DFT results

When TlPt$_{5}$Si in P4/mmm is calculated with r²SCAN, the entropy of lattice vibrations at 50 K is 48.3 J/(mol K), the entropy of lattice vibrations at 100 K is 121.8 J/(mol K), the entropy of lattice vibrations at 200 K is 222.6 J/(mol K), the entropy of lattice vibrations at 298 K is 287.7 J/(mol K), the entropy of lattice vibrations at 600 K is 406.0 J/(mol K) and the entropy of lattice vibrations at 1000 K is 494.9 J/(mol K).
We ran r²SCAN on Sn$_{3}$GaHf$_{5}$ in P6$_{3}$/mcm and found that its entropy of lattice vibrations at 50 K is 45.0 J/(mol K), its entropy of lattice vibrations at 100 K is 134.1 J/(mol K), its entropy of lattice vibrations at 200 K is 265.5 J/(mol K), its entropy of lattice vibrations at 298 K is 351.0 J/(mol K), its entropy of lattice vibrations at 600 K is 504.9 J/(mol K) and its entropy of lattice vibrations at 1000 K is 618.3 J/(mol K).
When MoCrSr$_{2}$O$_{6}$ in C2/m is calculated with r2SCAN+U, the entropy of lattice vibrations at 50 K is 13 J/(mol K), the entropy of lattice vibrations at 100 K is 53 J/(mol K), the entropy of lattice vibrations at 200 K is 140 J/(mol K), the entropy of lattice vibrations at 298 K is 212 J/(mol K), the entropy of lattice vibrations at 600 K is 364 J/(mol K) and the entropy of lattice vibrations at 1000 K is 486 J/(mol K).
When C$_{14}$H$_{12}$CdN$_{8}$S$_{2}$ in P$\bar{1}$ is calculated with r2SCAN+rVV10, the entropy of lattice vibrations at 50 K is 70 J/(mol K), the entropy of lattice vibrations at 100 K is 178 J/(mol K), the entropy of lattice vibrations at 200 K is 352 J/(mol K), the entropy of lattice vibrations at 298 K is 492 J/(mol K), the entropy of lattice vibrations at 600 K is 844 J/(mol K) and the entropy of lattice vibrations at 1000 K is 1188 J/(mol K).
When NdLiGeO$_{4}$ in Pbcn is calculated with r²SCAN, the entropy of lattice vibrations at 50 K is 7.0 J/(mol K), the entropy of lattice vibrations at 100 K is 29.4 J/(mol K), the entropy of lattice vibrations at 200 K is 82.6 J/(mol K), the entropy of lattice vibrations at 298 K is 129.5 J/(mol K), the entropy of lattice vibrations at 600 K is 233.1 J/(mol K) and the entropy of lattice vibrations at 1000 K is 317.8 J/(mol K).
When Mn$_{2}$FeP$_{3}$O$_{12}$ in C2/c is calculated with r2SCAN+U, the entropy of lattice vibrations at 50 K is 20 J/(mol K), the entropy of lattice vibrations at 100 K is 74 J/(mol K), the entropy of lattice vibrations at 200 K is 193 J/(mol K), the entropy of lattice vibrations at 298 K is 297 J/(mol K), the entropy of lattice vibrations at 600 K is 540 J/(mol K) and the entropy of lattice vibrations at 1000 K is 749 J/(mol K).
When RhBO$_{3}$ in R$\bar{3}$c is calculated with r²SCAN, the entropy of lattice vibrations at 50 K is 1.5 J/(mol K), the entropy of lattice vibrations at 100 K is 9.0 J/(mol K), the entropy of lattice vibrations at 200 K is 33.5 J/(mol K), the entropy of lattice vibrations at 298 K is 58.5 J/(mol K), the entropy of lattice vibrations at 600 K is 121.0 J/(mol K) and the entropy of lattice vibrations at 1000 K is 177.5 J/(mol K).
When RhPS in P2$_{1}$3 is calculated with r²SCAN, the entropy of lattice vibrations at 50 K is 1.5 J/(mol K), the entropy of lattice vibrations at 100 K is 10.2 J/(mol K), the entropy of lattice vibrations at 200 K is 35.7 J/(mol K), the entropy of lattice vibrations at 298 K is 58.5 J/(mol K), the entropy of lattice vibrations at 600 K is 105.6 J/(mol K) and the entropy of lattice vibrations at 1000 K is 142.5 J/(mol K).
We ran r²SCAN on BiLa$_{6}$O$_{12}$ in R$\bar{3}$ and found that its entropy of lattice vibrations at 50 K is 42 J/(mol K), its entropy of lattice vibrations at 100 K is 142 J/(mol K), its entropy of lattice vibrations at 200 K is 340 J/(mol K), its entropy of lattice vibrations at 298 K is 494 J/(mol K), its entropy of lattice vibrations at 600 K is 800 J/(mol K) and its entropy of lattice vibrations at 1000 K is 1037 J/(mol K).
When Cu$_{2}$PO$_{4}$F in C2/c is calculated with r²SCAN, the entropy of lattice vibrations at 50 K is 11.2 J/(mol K), the entropy of lattice vibrations at 100 K is 41.6 J/(mol K), the entropy of lattice vibrations at 200 K is 104.0 J/(mol K), the entropy of lattice vibrations at 298 K is 155.2 J/(mol K), the entropy of lattice vibrations at 600 K is 268.8 J/(mol K) and the entropy of lattice vibrations at 1000 K is 363.2 J/(mol K).
We ran r²SCAN on Y$_{2}$GeO$_{7}$C in P$\bar{1}$ and found that its entropy of lattice vibrations at 50 K is 10 J/(mol K), its entropy of lattice vibrations at 100 K is 45 J/(mol K), its entropy of lattice vibrations at 200 K is 125 J/(mol K), its entropy of lattice vibrations at 298 K is 194 J/(mol K), its entropy of lattice vibrations at 600 K is 344 J/(mol K) and its entropy of lattice vibrations at 1000 K is 473 J/(mol K).
We ran r2SCAN+rVV10 on AsP3 in Pm and found that its entropy of lattice vibrations at 50 K is 7.6 J/(mol K), its entropy of lattice vibrations at 100 K is 29.2 J/(mol K), its entropy of lattice vibrations at 200 K is 72.8 J/(mol K), its entropy of lattice vibrations at 298 K is 106.4 J/(mol K), its entropy of lattice vibrations at 600 K is 171.6 J/(mol K) and its entropy of lattice vibrations at 1000 K is 221.6 J/(mol K).
When aluminium iodate (Al(IO3)3) in P6$_{3}$ is calculated with r²SCAN, the entropy of lattice vibrations at 50 K is 25 J/(mol K), the entropy of lattice vibrations at 100 K is 78 J/(mol K), the entropy of lattice vibrations at 200 K is 182 J/(mol K), the entropy of lattice vibrations at 298 K is 269 J/(mol K), the entropy of lattice vibrations at 600 K is 459 J/(mol K) and the entropy of lattice vibrations at 1000 K is 615 J/(mol K).
We ran r²SCAN on Heusler GaTiNi$_{2}$ in Fm$\bar{3}$m and found that its entropy of lattice vibrations at 50 K is 11.2 J/(mol K), its entropy of lattice vibrations at 100 K is 40.8 J/(mol K), its entropy of lattice vibrations at 200 K is 92.8 J/(mol K), its entropy of lattice vibrations at 298 K is 128.8 J/(mol K), its entropy of lattice vibrations at 600 K is 196.0 J/(mol K) and its entropy of lattice vibrations at 1000 K is 246.4 J/(mol K).
When Ca$_{2}$P$_{2}$Se$_{6}$ in R$\bar{3}$ is calculated with r2SCAN+rVV10, the entropy of lattice vibrations at 50 K is 48 J/(mol K), the entropy of lattice vibrations at 100 K is 129 J/(mol K), the entropy of lattice vibrations at 200 K is 254 J/(mol K), the entropy of lattice vibrations at 298 K is 341 J/(mol K), the entropy of lattice vibrations at 600 K is 506 J/(mol K) and the entropy of lattice vibrations at 1000 K is 631 J/(mol K).
We ran r²SCAN on AgGeSiP$_{3}$ in Cm and found that its entropy of lattice vibrations at 50 K is 18.0 J/(mol K), its entropy of lattice vibrations at 100 K is 51.6 J/(mol K), its entropy of lattice vibrations at 200 K is 113.4 J/(mol K), its entropy of lattice vibrations at 298 K is 161.4 J/(mol K), its entropy of lattice vibrations at 600 K is 258.0 J/(mol K) and its entropy of lattice vibrations at 1000 K is 332.4 J/(mol K).
We ran r²SCAN on Co$_{2}$KSe$_{2}$ in I4/mmm and found that its entropy of lattice vibrations at 50 K is 22.0 J/(mol K), its entropy of lattice vibrations at 100 K is 67.0 J/(mol K), its entropy of lattice vibrations at 200 K is 137.5 J/(mol K), its entropy of lattice vibrations at 298 K is 184.0 J/(mol K), its entropy of lattice vibrations at 600 K is 269.0 J/(mol K) and its entropy of lattice vibrations at 1000 K is 332.5 J/(mol K).
When Mn2Fe(CN)6 in P-31m is calculated with r²SCAN, the entropy of lattice vibrations at 50 K is 16 J/(mol K), the entropy of lattice vibrations at 100 K is 66 J/(mol K), the entropy of lattice vibrations at 200 K is 174 J/(mol K), the entropy of lattice vibrations at 298 K is 267 J/(mol K), the entropy of lattice vibrations at 600 K is 466 J/(mol K) and the entropy of lattice vibrations at 1000 K is 633 J/(mol K).
We ran r2SCAN+rVV10 on TiBa$_{4}$Sb$_{4}$ in P4$_{2}$/nmc and found that its entropy of lattice vibrations at 50 K is 88.2 J/(mol K), its entropy of lattice vibrations at 100 K is 199.8 J/(mol K), its entropy of lattice vibrations at 200 K is 339.3 J/(mol K), its entropy of lattice vibrations at 298 K is 425.7 J/(mol K), its entropy of lattice vibrations at 600 K is 580.5 J/(mol K) and its entropy of lattice vibrations at 1000 K is 694.8 J/(mol K).
When CuSbS$_{3}$ in R$\bar{3}$ is calculated with r2SCAN+rVV10, the entropy of lattice vibrations at 50 K is 15.0 J/(mol K), the entropy of lattice vibrations at 100 K is 46.0 J/(mol K), the entropy of lattice vibrations at 200 K is 104.0 J/(mol K), the entropy of lattice vibrations at 298 K is 147.0 J/(mol K), the entropy of lattice vibrations at 600 K is 229.5 J/(mol K) and the entropy of lattice vibrations at 1000 K is 292.0 J/(mol K).
When Co$_{2}$LaAs$_{2}$ in I4/mmm is calculated with r²SCAN, the entropy of lattice vibrations at 50 K is 16.0 J/(mol K), the entropy of lattice vibrations at 100 K is 55.5 J/(mol K), the entropy of lattice vibrations at 200 K is 122.0 J/(mol K), the entropy of lattice vibrations at 298 K is 167.5 J/(mol K), the entropy of lattice vibrations at 600 K is 252.0 J/(mol K) and the entropy of lattice vibrations at 1000 K is 315.0 J/(mol K).
When KFe3(SO4)2(OH)6 in R-3m is calculated with r2SCAN+U, the entropy of lattice vibrations at 50 K is 23 J/(mol K), the entropy of lattice vibrations at 100 K is 94 J/(mol K), the entropy of lattice vibrations at 200 K is 250 J/(mol K), the entropy of lattice vibrations at 298 K is 387 J/(mol K), the entropy of lattice vibrations at 600 K is 707 J/(mol K) and the entropy of lattice vibrations at 1000 K is 988 J/(mol K).
We ran r2SCAN+rVV10 on tin dithiocyanate (Sn(SCN)2) in P$\bar{1}$ and found that its entropy of lattice vibrations at 50 K is 33.6 J/(mol K), its entropy of lattice vibrations at 100 K is 79.1 J/(mol K), its entropy of lattice vibrations at 200 K is 147.7 J/(mol K), its entropy of lattice vibrations at 298 K is 196.7 J/(mol K), its entropy of lattice vibrations at 600 K is 296.1 J/(mol K) and its entropy of lattice vibrations at 1000 K is 376.6 J/(mol K).
When SrBa$_{2}$B$_{2}$S$_{6}$ in C2/m is calculated with r2SCAN+rVV10, the entropy of lattice vibrations at 50 K is 51 J/(mol K), the entropy of lattice vibrations at 100 K is 133 J/(mol K), the entropy of lattice vibrations at 200 K is 257 J/(mol K), the entropy of lattice vibrations at 298 K is 344 J/(mol K), the entropy of lattice vibrations at 600 K is 517 J/(mol K) and the entropy of lattice vibrations at 1000 K is 652 J/(mol K).